With SevenNet-l3i5 (machine-learned potential), we obtain for EuPd6Bi (Cmmm) a unit cell volume of 868.8 Å³ and a number of formula units Z of 6.
With r2SCAN, we obtain for AsNb2PRh2 (P2_1/m) a cell volume of 177.9 Å³, a number of formula units Z of 2 and a volume per atom of 14.83 Å³.
With PBEsol, we obtain for Hg2STe (Ima2) a conventional cell volume of 392.2 Å³, a number of atoms in the cell of 16 and a volume per atom of 24.51 Å³.
With PET-MAD-S 1.6 (machine-learned potential), we obtain for CaGeHIn (P3m1) a unit cell volume of 81.30 Å³ and a number of atoms in the cell of 4.
Calculations on MoPt4Rh4 (I4/mmm) with r2SCAN yield a volume of the unit cell (Z = 2) of 261.5 Å³.
Calculations on La2InTe (P4/mmm) with LDA yield a cell volume (4 atoms) of 129.3 Å³.
With vdW-DF2, we obtain for Ba2Bi2CaSr (P-4m2) a conventional cell volume of 263.3 Å³ and a number of formula units Z of 1.
Calculations on BCo3LaSi (P6/mmm) with r2SCAN yield a unit-cell volume (Z = 2) of 152.3 Å³.